Calculated properties

Al(111) deposited on AlF<sub>3</sub>(01−12) by r²SCAN+rVV10 with HSE06 band edges -> Schottky barrier Φ<sub>n</sub> 2.44 eV
Pt<sub>3</sub>In/AlGaN<sub>2</sub>(000-1) by r²SCAN with HSE06 band edges (remark: this method failed its lab check) -> Schottky barrier Φ<sub>n</sub> 2.91 eV, Schottky barrier Φ<sub>p</sub> 1.27 eV
TaRh3 on 6H-SiC(0001) by r²SCAN with HSE06 band edges (remark: this method failed its lab check) -> Schottky barrier Φ<sub>n</sub> 1.03 eV, Schottky barrier Φ<sub>p</sub> 1.88 eV
HfPt3 on Ge(110) by r²SCAN with HSE06 band edges (remark: this method failed its lab check) -> Schottky barrier Φ<sub>n</sub> 0.41 eV, Schottky barrier Φ<sub>p</sub> 0.24 eV
film of YB<sub>2</sub>(10-11) on Ag<sub>2</sub>O(110) by r²SCAN+rVV10 with HSE06 band edges (remark: this method failed a lab check: a barrier's change between two metals on one substrate) -> Schottky barrier Φ<sub>n</sub> 0.08 eV, Schottky barrier Φ<sub>p</sub> 0.95 eV
Pt in place of Ti at the interface of TiC(111) on 4H-SiC(000-1), 3.05×10¹⁴ per cm² by r2SCAN (remark: the cell has a built-in field; a lone dopant may differ; an idealized interface; this method failed its lab check on Si and Ge) -> barrier height for electrons (Φ<sub>B</sub>,n) 1.38 eV, p-type SBH 1.22 eV
film of Al(110) on Ag<sub>4</sub>SiO<sub>4</sub>(110), coincidence cell 3 by r²SCAN+rVV10 with HSE06 band edges (remark: this method failed a lab check: a barrier's change between two metals on one substrate) -> Schottky barrier Φ<sub>n</sub> 0.242 eV, Schottky barrier Φ<sub>p</sub> 1.56 eV
monolayer BiOBr on Mg(0001) by r²SCAN+rVV10 with HSE06 band edges (remark: this method failed a lab check: a barrier's change between two contacts, against spectra) -> Schottky barrier Φ<sub>n</sub> -0.518 eV, Schottky barrier Φ<sub>p</sub> 3.63 eV
HfPt3 on InGaP2(001) by r²SCAN with HSE06 band edges (remark: this method failed its lab check) -> Schottky barrier Φ<sub>n</sub> 1.01 eV, Schottky barrier Φ<sub>p</sub> 0.72 eV
film of YbPd(110) on Cu<sub>3</sub>TaSe<sub>4</sub>(110) by r²SCAN+rVV10 with HSE06 band edges (remark: this method failed a lab check: a barrier's change between two metals on one substrate) -> Schottky barrier Φ<sub>n</sub> 0.48 eV, Schottky barrier Φ<sub>p</sub> 1.91 eV
film of TiAl<sub>3</sub>(001) on Mg<sub>2</sub>NF(001) by r²SCAN+rVV10 with HSE06 band edges (remark: this method failed a lab check: a barrier's change between two metals on one substrate) -> Schottky barrier Φ<sub>n</sub> 0.66 eV, Schottky barrier Φ<sub>p</sub> 3.01 eV
Cmcm ZrSi2(010) on P4/nmm AgLaOS(001) by r²SCAN+rVV10 with HSE06 band edges (remark: this method failed a lab check: a barrier's change between two metals on one substrate) -> Schottky barrier Φ<sub>n</sub> -0.0345 eV, Schottky barrier Φ<sub>p</sub> 2.43 eV
TaC(100)/1L α-In<sub>2</sub>Se<sub>3</sub> (tetrahedral In down) contact by r²SCAN+rVV10 with HSE06 band edges (remark: this method failed a lab check: a barrier's change between two contacts, against spectra) -> Schottky barrier Φ<sub>n</sub> -0.017 eV, Schottky barrier Φ<sub>p</sub> 1.554 eV
Er<sub>3</sub>Si<sub>5</sub>/Si(111), with Pt segregation by r²SCAN with HSE06 band edges (remark: this method failed its lab check; 4f levels left out) -> Schottky barrier Φ<sub>n</sub> 0.10 eV, Schottky barrier Φ<sub>p</sub> 1.02 eV
film of Pt(100) on Hg<sub>3</sub>S<sub>2</sub>Cl<sub>2</sub>(100) by r²SCAN+rVV10 with HSE06 band edges (remark: this method failed a lab check: a barrier's change between two metals on one substrate) -> Schottky barrier Φ<sub>n</sub> 0.85 eV, Schottky barrier Φ<sub>p</sub> 2.23 eV
film of hexagonal C(0001) on K<sub>3</sub>Sb(0001) by r²SCAN+rVV10 with HSE06 band edges (remark: this method failed a lab check: a barrier's change between two metals on one substrate) -> Schottky barrier Φ<sub>n</sub> 0.648 eV, Schottky barrier Φ<sub>p</sub> 0.221 eV
TiPt3 on 6H-SiC(000-1) by r²SCAN with HSE06 band edges (remark: this method failed its lab check) -> Schottky barrier Φ<sub>n</sub> 0.72 eV, Schottky barrier Φ<sub>p</sub> 2.19 eV
TiC/In<sub>2</sub>AsP(110) by r²SCAN with HSE06 band edges (remark: this method failed a lab check: a barrier's change between two contacts on one III–V crystal; this method failed a lab check: a barrier's change between two nitrides or other such compounds on Si or Ge) -> Schottky barrier Φ<sub>n</sub> -0.26 eV, Schottky barrier Φ<sub>p</sub> 1.01 eV
film of CuSe<sub>2</sub>(010) on BaSnO<sub>3</sub>(110) by r²SCAN+rVV10 with HSE06 band edges (remark: this method failed a lab check: a barrier's change between two metals on one substrate) -> Schottky barrier Φ<sub>n</sub> -0.14 eV, Schottky barrier Φ<sub>p</sub> 2.72 eV
film of Ti<sub>6</sub>Ge<sub>5</sub>(010) on SrMnO<sub>3</sub>(110) by r²SCAN+rVV10 with HSE06 band edges (remark: this method failed a lab check: a barrier's change between two metals on one substrate) -> Schottky barrier Φ<sub>n</sub> 0.05 eV, Schottky barrier Φ<sub>p</sub> 1.90 eV
RhTe<sub>2</sub>/1L SnSe contact by r²SCAN+rVV10 with HSE06 band edges (remark: this method failed a lab check: a barrier's change between two contacts, against spectra) -> Schottky barrier Φ<sub>n</sub> 1.31 eV, Schottky barrier Φ<sub>p</sub> 0.236 eV
Ru<sub>2</sub>Si/Si(001), with Pt segregation by r²SCAN with HSE06 band edges (remark: this method failed its lab check) -> Schottky barrier Φ<sub>n</sub> 0.78 eV, Schottky barrier Φ<sub>p</sub> 0.34 eV
BeAu/GaN(000-1) by r²SCAN with HSE06 band edges (remark: this method failed its lab check) -> Schottky barrier Φ<sub>n</sub> 1.36 eV, Schottky barrier Φ<sub>p</sub> 1.79 eV
In(101) deposited on LiTaO<sub>3</sub>(10−10) by r²SCAN+rVV10 with HSE06 band edges -> Schottky barrier Φ<sub>n</sub> 1.16 eV